Simulation summary

Q: What does r²SCAN give for IrRhTiZn (F-43m, #216)?
A: The formation energy relative to the convex hull is 0.0 meV per atom, the cohesive energy is 5.51 eV atom⁻¹, the electronic DOS g(EF) is 0.09 per eV per atom, the bare electronic specific heat coefficient γ is 0.88 mJ/(mol K²), the crystal density is 12.16 g/cc and the formation energy with SOC is -0.824 eV atom⁻¹.

Q: What does r²SCAN give for CoRh2Zn (P4/mmm, #123)?
A: The formation energy relative to the convex hull is 16 meV per atom, the cohesive energy is 4.49 eV atom⁻¹, the electronic DOS g(EF) is 0.62 per eV per atom, the bare electronic specific heat coefficient γ is 5.80 mJ/(mol K²) and the crystal density is 10.39 g/cc.